DFT results

- rhombohedral Ce6NbO12 [R-3]: DFT (r2SCAN) (remark: the magnetic order is undecided) maximum atomic magnetic moment μ_max 0.77 μ_B, μ0M 0.20 T, abs(P(EF)) 100 %, lowest energy among non-FM spin configurations, referenced to FM 2 meV per magnetic atom
- orthorhombic CdMn3Ti2O8 [C2221]: r2SCAN+U maximum atomic magnetic moment μ_max 4.18 μ_B, μ0M 0.00 T, lowest energy among non-FM spin configurations, referenced to FM -29 meV per magnetic atom
- hexagonal Ba3B2 [P63/mcm]: DFT (r2SCAN) (remark: the magnetic order is undecided) maximum atomic magnetic moment μ_max 0.06 μ_B, μ0M 0.07 T, abs(P(EF)) 1 %
- monoclinic MnMoO6 [Pc]: DFT (r2SCAN) maximum atomic magnetic moment μ_max 1.04 μ_B, abs(P(EF)) 0.00 %